{"formula": "MgHfFe2Pt2", "sg": "Imm2, no. 44", "xc": "DFT-PBE", "remark": "another spin order may be lower", "net magnetic moment [μB per formula unit]": 4.83}
{"formula": "Mn3Al2Si", "sg": "Cmmm, no. 65", "xc": "LDA (VWN)", "remark": "another spin order may be lower", "magnetic moment [μB/formula unit]": 5.88}
{"formula": "Ca2CoRhSn4", "sg": "Amm2, no. 38", "xc": "DFT-r2SCAN", "total spin moment [μB per formula unit]": 0.00}
{"formula": "MnZn", "sg": "Pm-3m, no. 221", "xc": "DFT-r2SCAN", "remark": "other calculations of this phase find no net moment", "total magnetic moment [μB/formula unit]": 3.82}
{"formula": "LiInO2", "sg": "R-3m", "xc": "DFT-r2SCAN", "magnetic moment [μB/formula unit]": 0.00}
{"formula": "Ta5Al3B", "sg": "P6_3/mcm, no. 193", "xc": "DFT-r2SCAN", "total spin moment per formula unit [μB]": 0.00}
{"formula": "Sr2HfZrO6", "sg": "P21/c", "xc": "DFT-HSE06", "magnetic moment per formula unit [μB]": 0.00}
{"formula": "ErPd3Zn2", "sg": "P63/mmc", "xc": "DFT-r2SCAN", "remark": "4f moments left out", "magnetic moment per formula unit [μB]": 0.00}
{"formula": "Ni6MnS8", "sg": "Fm-3m", "xc": "DFT-PBEsol", "remark": "another spin order may be lower", "net magnetic moment per f.u. [μB]": 2.75}
{"formula": "MnPtO4", "sg": "I4_1md, no. 109", "xc": "DFT (LDA)", "remark": "not the ground state", "net moment per formula unit [μB]": 2.64}
{"formula": "MnCr5O16", "sg": "P2_1/c, no. 14", "xc": "DFT-r2SCAN", "remark": "the magnetic order is undecided", "net magnetic moment [μB per formula unit]": 1.00}
{"formula": "Gd2WO6", "sg": "Ccce, no. 68", "xc": "r2SCAN+rVV10", "total magnetic moment [μB per formula unit]": 0.00}